BeCdGe2As4 (I-4), (103) surface
functional: r²SCAN
remark: may be polar
surface energy per unit area: 0.72 J/m²

Rb3AuSn4 (#59)
functional: r²SCAN
total (electronic + ionic) dielectric constant: 13.4

TlMnScF6 (#149)
functional: HSE
calculated energy band gap: 5.41 eV

La6CoHg2 (#38)
functional: r²SCAN
shear modulus μ: 14 GPa
Young's modulus: 39 GPa

Ca5GeP2 (#15)
functional: r2SCAN+rVV10
heat of formation: -1.10 eV/atom

Zn2CoTa2O8 (#15)
functional: r2SCAN+U and HSE06
highest polar LO phonon frequency: 847 cm^-1

BaPt2Zn2 (I4/mmm)
functional: GGA-PBEsol
resistivity–mean free path product in the basal plane: 16.20 10⁻¹⁶ Ω m²
ρ × λ parallel to the c axis: 16.53 10⁻¹⁶ Ω m²
νH: 0.372
speed of sound (longitudinal, polycrystalline): 3.463 km s⁻¹
transverse wave speed cT in a polycrystalline solid: 1.561 km s⁻¹
Debye temperature (elastic): 192.0 K

V2Co9Ga (#123)
functional: r²SCAN
CIE L*: 85
colour parameter a*: 1
b* coordinate in CIELAB colour space: 3
CIELAB chroma C*: 4